According to r²SCAN+rVV10, amorphous Hf-doped Y2O3 (7 cation % Hf) (remark: a learned potential made the glass) has a constant-volume specific heat (harmonic approximation, 100 K) of 0.181 J/(g K), a constant-volume specific heat (harmonic approximation, 150 K) of 0.277 J/(g K), a constant-volume specific heat (harmonic approximation, 200 K) of 0.346 J/(g K), a constant-volume specific heat (harmonic approximation, 250 K) of 0.394 J/(g K), a constant-volume specific heat (harmonic approximation, 300 K) of 0.426 J/(g K) and a constant-volume specific heat (harmonic approximation, 400 K) of 0.465 J/(g K). According to r²SCAN+rVV10, a-Hf-Ta-O (cation ratio Hf:Ta = 55:45) (remark: a learned potential made the glass) has a constant-volume specific heat (harmonic approximation, 100 K) of 0.120 J/(g K), a constant-volume specific heat (harmonic approximation, 150 K) of 0.176 J/(g K), a constant-volume specific heat (harmonic approximation, 200 K) of 0.220 J/(g K), a constant-volume specific heat (harmonic approximation, 250 K) of 0.254 J/(g K), a constant-volume specific heat (harmonic approximation, 300 K) of 0.279 J/(g K) and a constant-volume specific heat (harmonic approximation, 400 K) of 0.312 J/(g K). At the r²SCAN+rVV10 level, a-Hf-Al-O (cation ratio Hf:Al = 72:28) (remark: a learned potential made the glass) shows a constant-volume specific heat (harmonic approximation, 100 K) of 0.122 J/(g K), a constant-volume specific heat (harmonic approximation, 150 K) of 0.187 J/(g K), a constant-volume specific heat (harmonic approximation, 200 K) of 0.241 J/(g K), a constant-volume specific heat (harmonic approximation, 250 K) of 0.283 J/(g K), a constant-volume specific heat (harmonic approximation, 300 K) of 0.314 J/(g K) and a constant-volume specific heat (harmonic approximation, 400 K) of 0.355 J/(g K). According to r2SCAN meta-GGA, amorphous Fe78B12Nb10 (remark: a learned potential made the glass) has a constant-volume specific heat (harmonic approximation, 100 K) of 0.228 J/(g K), a constant-volume specific heat (harmonic approximation, 150 K) of 0.314 J/(g K), a constant-volume specific heat (harmonic approximation, 200 K) of 0.362 J/(g K), a constant-volume specific heat (harmonic approximation, 250 K) of 0.391 J/(g K), a constant-volume specific heat (harmonic approximation, 300 K) of 0.409 J/(g K) and a constant-volume specific heat (harmonic approximation, 400 K) of 0.429 J/(g K).